formula  space group  method  result
Ba2Pt3ZnSi4  P-4m2  r2SCAN meta-GGA  V_zz(Ba) 4.04 ×10²¹ V/m²; Ba-site field-gradient asymmetry parameter 0.83; magnitude of the Ba quadrupole coupling constant 23.0 MHz; highest zero-field quadrupole resonance frequency of the Ba nuclei 12.8 MHz; V_zz(Zn) -1.53 ×10²¹ V/m²; Zn-site field-gradient asymmetry parameter 0.00
CaLaAgF6  P3  r2SCAN meta-GGA  V_zz(Ag) 8.71 ×10²¹ V/m²; Ag-site field-gradient asymmetry parameter 0.00; V_zz(Ca) -1.42 ×10²¹ V/m²; Ca-site field-gradient asymmetry parameter 0.00; magnitude of the Ca quadrupole coupling constant 1.40 MHz; highest zero-field quadrupole resonance frequency of the Ca nuclei 0.300 MHz
Li2CeAgBi2  P-3m1  r2SCAN meta-GGA  V_zz(Bi) 4.97 ×10²¹ V/m²; Bi-site field-gradient asymmetry parameter 0.02; magnitude of the Bi quadrupole coupling constant 50.7 MHz; highest zero-field quadrupole resonance frequency of the Bi nuclei 8.45 MHz
Rb₃CaSn₂Br₉  #164  r2SCAN+rVV10  V_zz(Ca) 0.092 ×10²¹ V/m²; Ca-site field-gradient asymmetry parameter 0.00; magnitude of the Ca quadrupole coupling constant 0.090 MHz; highest zero-field quadrupole resonance frequency of the Ca nuclei 0.019 MHz; V_zz(Sn) -0.049 ×10²¹ V/m²; Sn-site field-gradient asymmetry parameter 0.00
Ti₂Ni₂Sn  #65  r2SCAN meta-GGA  V_zz(Ti) -2.16 ×10²¹ V/m²; Ti-site field-gradient asymmetry parameter 0.69; magnitude of the Ti quadrupole coupling constant 12.9 MHz; highest zero-field quadrupole resonance frequency of the Ti nuclei 2.62 MHz; V_zz(Ni) 6.34 ×10²¹ V/m²; Ni-site field-gradient asymmetry parameter 0.41
SbN₂Te₂  #12  r2SCAN+rVV10  V_zz(Sb) 3.91 ×10²¹ V/m²; Sb-site field-gradient asymmetry parameter 0.01; magnitude of the Sb quadrupole coupling constant 51.3 MHz; highest zero-field quadrupole resonance frequency of the Sb nuclei 15.4 MHz; V_zz(N) -11.5 ×10²¹ V/m²; N-site field-gradient asymmetry parameter 0.01
Ca₃Zn₂Ga₉  #71  r2SCAN meta-GGA  V_zz(Zn) 1.33 ×10²¹ V/m²; Zn-site field-gradient asymmetry parameter 0.24; magnitude of the Zn quadrupole coupling constant 3.92 MHz; highest zero-field quadrupole resonance frequency of the Zn nuclei 1.16 MHz
CaGdAl₃O₇  #4  r2SCAN meta-GGA  V_zz(Ca) -4.04 ×10²¹ V/m²; Ca-site field-gradient asymmetry parameter 0.24; magnitude of the Ca quadrupole coupling constant 3.99 MHz; highest zero-field quadrupole resonance frequency of the Ca nuclei 0.850 MHz; V_zz(Gd) -20.0 ×10²¹ V/m²; Gd-site field-gradient asymmetry parameter 0.25
MgV4S8  F-43m  r2SCAN meta-GGA  V_zz(Mg) 0.00 ×10²¹ V/m²; V_zz(V) -0.77 ×10²¹ V/m²; V-site field-gradient asymmetry parameter 0.00; magnitude of the V quadrupole coupling constant 0.973 MHz; highest zero-field quadrupole resonance frequency of the V nuclei 0.209 MHz
ScMnCu₄Ga₂  #123  r2SCAN meta-GGA  V_zz(Sc) -0.71 ×10²¹ V/m²; Sc-site field-gradient asymmetry parameter 0.00; magnitude of the Sc quadrupole coupling constant 3.79 MHz; highest zero-field quadrupole resonance frequency of the Sc nuclei 0.811 MHz; V_zz(Mn) 1.10 ×10²¹ V/m²; Mn-site field-gradient asymmetry parameter 0.00
BiNiTaO₆  #102  r2SCAN+U  V_zz(Bi) -9.52 ×10²¹ V/m²; Bi-site field-gradient asymmetry parameter 0.24; magnitude of the Bi quadrupole coupling constant 97.1 MHz; highest zero-field quadrupole resonance frequency of the Bi nuclei 16.1 MHz; V_zz(Ni) -1.59 ×10²¹ V/m²; Ni-site field-gradient asymmetry parameter 0.50
C6H18F4GeP2  P21/c  r2SCAN+rVV10  V_zz(Ge) -9.35 ×10²¹ V/m²; Ge-site field-gradient asymmetry parameter 0.14; magnitude of the Ge quadrupole coupling constant 44.3 MHz; highest zero-field quadrupole resonance frequency of the Ge nuclei 7.37 MHz; V_zz(P) -5.73 ×10²¹ V/m²; P-site field-gradient asymmetry parameter 0.14
Ti2FeIr2CuIn2  P-4m2  r2SCAN meta-GGA  V_zz(Ti) -0.96 ×10²¹ V/m²; Ti-site field-gradient asymmetry parameter 0.84; magnitude of the Ti quadrupole coupling constant 5.71 MHz; highest zero-field quadrupole resonance frequency of the Ti nuclei 1.13 MHz; V_zz(Fe) -0.63 ×10²¹ V/m²; Fe-site field-gradient asymmetry parameter 0.00
Na₂YWO₄(PO₄)  #73  r2SCAN meta-GGA  V_zz(Na) -1.62 ×10²¹ V/m²; Na-site field-gradient asymmetry parameter 0.46; magnitude of the Na quadrupole coupling constant 4.08 MHz; highest zero-field quadrupole resonance frequency of the Na nuclei 2.11 MHz; V_zz(Y) -2.73 ×10²¹ V/m²; Y-site field-gradient asymmetry parameter 0.58
GdNi2  Fd-3m  r2SCAN meta-GGA  V_zz(Gd) 0.00 ×10²¹ V/m²; V_zz(Ni) -3.42 ×10²¹ V/m²; Ni-site field-gradient asymmetry parameter 0.00; magnitude of the Ni quadrupole coupling constant 13.4 MHz; highest zero-field quadrupole resonance frequency of the Ni nuclei 6.70 MHz
Gd₃Ni₁₃B₂  #191  r2SCAN meta-GGA  V_zz(B) -0.60 ×10²¹ V/m²; B-site field-gradient asymmetry parameter 0.00; magnitude of the B quadrupole coupling constant 0.585 MHz; highest zero-field quadrupole resonance frequency of the B nuclei 0.293 MHz
Rh₂PdSi  #123  r2SCAN meta-GGA  V_zz(Rh) 0.59 ×10²¹ V/m²; Rh-site field-gradient asymmetry parameter 0.00; V_zz(Pd) 1.62 ×10²¹ V/m²; Pd-site field-gradient asymmetry parameter 0.00; magnitude of the Pd quadrupole coupling constant 25.8 MHz; highest zero-field quadrupole resonance frequency of the Pd nuclei 7.74 MHz
Ca₃PuO₆  #148  r2SCAN+U  V_zz(Ca) -2.29 ×10²¹ V/m²; Ca-site field-gradient asymmetry parameter 0.22; magnitude of the Ca quadrupole coupling constant 2.26 MHz; highest zero-field quadrupole resonance frequency of the Ca nuclei 0.483 MHz
La₈CuGe₅  #82  r2SCAN meta-GGA  V_zz(Cu) -7.52 ×10²¹ V/m²; Cu-site field-gradient asymmetry parameter 0.00; magnitude of the Cu quadrupole coupling constant 40.0 MHz; highest zero-field quadrupole resonance frequency of the Cu nuclei 20.0 MHz
LiBiO₂  #129  r2SCAN+rVV10  V_zz(Li) 0.063 ×10²¹ V/m²; Li-site field-gradient asymmetry parameter 0.00; magnitude of the Li quadrupole coupling constant 0.061 MHz; highest zero-field quadrupole resonance frequency of the Li nuclei 0.031 MHz; V_zz(Bi) -82.9 ×10²¹ V/m²; Bi-site field-gradient asymmetry parameter 0.00
Tl₃V₂Br₉  #194  r2SCAN+U+rVV10  V_zz(V) 7.09 ×10²¹ V/m²; V-site field-gradient asymmetry parameter 0.00; magnitude of the V quadrupole coupling constant 8.91 MHz; highest zero-field quadrupole resonance frequency of the V nuclei 1.91 MHz
Cs6WP4  P63mc  r2SCAN+rVV10  V_zz(W) 2.86 ×10²¹ V/m²; W-site field-gradient asymmetry parameter 0.00
Ba₂YZn₆  #191  r2SCAN meta-GGA  V_zz(Zn) 6.26 ×10²¹ V/m²; Zn-site field-gradient asymmetry parameter 0.11; magnitude of the Zn quadrupole coupling constant 18.5 MHz; highest zero-field quadrupole resonance frequency of the Zn nuclei 5.52 MHz
La₃CBr₅  #2  r2SCAN+rVV10  V_zz(C) -2.34 ×10²¹ V/m²; C-site field-gradient asymmetry parameter 0.03
Cu3Sn3S8  R-3m  r2SCAN meta-GGA  V_zz(Sn) 4.85 ×10²¹ V/m²; Sn-site field-gradient asymmetry parameter 0.25
YMgCo₂Ge₂  #164  r2SCAN meta-GGA  V_zz(Y) -2.36 ×10²¹ V/m²; Y-site field-gradient asymmetry parameter 0.00; V_zz(Mg) 1.26 ×10²¹ V/m²; Mg-site field-gradient asymmetry parameter 0.00; magnitude of the Mg quadrupole coupling constant 6.08 MHz; highest zero-field quadrupole resonance frequency of the Mg nuclei 1.82 MHz
C₃H₁₃Cl₂N₃OPt  #2  r2SCAN+rVV10  V_zz(O) -13.4 ×10²¹ V/m²; O-site field-gradient asymmetry parameter 0.42; magnitude of the O quadrupole coupling constant 8.31 MHz; highest zero-field quadrupole resonance frequency of the O nuclei 2.41 MHz
K₂RuBr₄Cl₂  #12  r2SCAN+rVV10  V_zz(Cl) 15.5 ×10²¹ V/m²; Cl-site field-gradient asymmetry parameter 0.03; magnitude of the Cl quadrupole coupling constant 30.7 MHz; highest zero-field quadrupole resonance frequency of the Cl nuclei 15.3 MHz
CaPdZn₂  #63  r2SCAN meta-GGA  V_zz(Ca) 2.17 ×10²¹ V/m²; Ca-site field-gradient asymmetry parameter 0.59; magnitude of the Ca quadrupole coupling constant 2.14 MHz; highest zero-field quadrupole resonance frequency of the Ca nuclei 0.442 MHz; V_zz(Pd) 5.85 ×10²¹ V/m²; Pd-site field-gradient asymmetry parameter 0.01
SrIr₂Ge₂  #139  r2SCAN meta-GGA  V_zz(Sr) -5.81 ×10²¹ V/m²; Sr-site field-gradient asymmetry parameter 0.00; magnitude of the Sr quadrupole coupling constant 42.9 MHz; highest zero-field quadrupole resonance frequency of the Sr nuclei 7.14 MHz; V_zz(Ge) 5.46 ×10²¹ V/m²; Ge-site field-gradient asymmetry parameter 0.00
MnNb₃Se₈  #187  r2SCAN+rVV10  V_zz(Mn) 1.60 ×10²¹ V/m²; Mn-site field-gradient asymmetry parameter 0.31; magnitude of the Mn quadrupole coupling constant 12.8 MHz; highest zero-field quadrupole resonance frequency of the Mn nuclei 3.77 MHz
KLiRuBr6  P312  r2SCAN+rVV10  V_zz(Br) 38.4 ×10²¹ V/m²; Br-site field-gradient asymmetry parameter 0.29; magnitude of the Br quadrupole coupling constant 287 MHz; highest zero-field quadrupole resonance frequency of the Br nuclei 145 MHz